| Crystal | Symmetry | Method | Result |
|---|---|---|---|
| Gd4Bi2O | Pmmn | r²SCAN+rVV10 | unit cell volume (Z = 2) 360.2 Å³; volume per atom 25.73 Å³ |
| cubic Mg₄Au₅Sn₄ | P4̄3m, cubic | DFT-PBE | unit cell volume (Z = 1) 289.5 Å³; volume per atom 22.27 Å³ |
| vacancy-ordered double perovskite Cs2SnCl6 | Fm-3m | r²SCAN+rVV10 | unit cell volume (36 atoms) 1088 Å³ |
| tetragonal LaBiV₂O₈ | I4̄m2, tetragonal | DFT-PBE | unit cell volume 367.8 Å³; number of formula units Z 2 |
| monoclinic GeSi₃ | C2/m, monoclinic | DFT (LDA) | unit cell volume 325.2 Å³; number of formula units Z 4 |
| SnSi5C4Ge2 | P3m1 | GFN1-xTB (tight binding) | unit cell volume 179.9 Å³; number of atoms in the cell 12 |
| monoclinic HfSn₃S₄Se₄ | Pm, monoclinic | r²SCAN+rVV10 | unit cell volume 297.0 Å³; number of atoms in the cell 12 |
| cubic Cs₂PdF₆ | Fm3̄m, cubic | DFT-r2SCAN | unit cell volume (Z = 4) 725.4 Å³ |
| tetragonal PtAsBr | P4₂/mmc, tetragonal | DFT-r2SCAN | unit cell volume 300.8 Å³; number of atoms in the cell 12 |
| wurtzite ZnTe | P63mc | DFT-PBEsol | unit cell volume (4 atoms) 111.8 Å³; volume per atom 27.95 Å³ |
| cubic Ir₂AlGa | Fm3̄m, cubic | HSEsol | unit cell volume 212.4 Å³; number of atoms in the cell 16 |
| tetragonal LiBaIn₃ | I4̄m2, tetragonal | DFT-r2SCAN | unit cell volume (10 atoms) 289.4 Å³ |
| Ba2TlTaO6 | Fm-3m | BEEF-vdW | unit cell volume 622.4 Å³; number of formula units Z 4; volume per atom 15.56 Å³ |
| tetragonal K₃BeCl₅ | I4/mcm, tetragonal | r²SCAN+rVV10 | unit cell volume (Z = 4) 905.4 Å³ |
| cubic AgBC₄N₄ | P4̄3m, cubic | BLYP | unit cell volume (Z = 1) 201.2 Å³; volume per atom 20.12 Å³ |
| fluorite-type BaF₂ | - | PBE+D3(BJ) | unit cell volume 242.0 Å³; number of formula units Z 4 |
| orthorhombic ScTcGe₂ | Immm, orthorhombic | DFT-r2SCAN | unit cell volume (48 atoms) 795.4 Å³; volume per atom 16.57 Å³ |
| triclinic Cu₄Hg₂Si₂S₄Te₃Se | P1, triclinic | DFT-PBEsol | unit cell volume 354.7 Å³; number of formula units Z 1 |
| VWSi4 | C2/m | DFT-PBEsol | unit cell volume (Z = 2) 155.5 Å³; volume per atom 12.96 Å³ |
| KFe2O4 | C2/m | r²SCAN+U | unit cell volume (28 atoms) 385.3 Å³ |
| orthorhombic V₆Mo₃ZnSn₂ | Immm, orthorhombic | DFT-PBEsol | unit cell volume 353.8 Å³; number of atoms in the cell 24 |
| orthorhombic Ni₃Ag₃Sn₂ | Pmm2, orthorhombic | SevenNet-0 (machine-learned potential) | unit cell volume 129.0 Å³; number of formula units Z 1; volume per atom 16.12 Å³ |
| tetragonal Pd₅In₂Cu | I4/mmm, tetragonal | HSE12 | unit cell volume (Z = 2) 251.3 Å³ |
| CaAl3SiN5 | P21 | DFT-r2SCAN | unit cell volume 224.4 Å³; number of atoms in the cell 20 |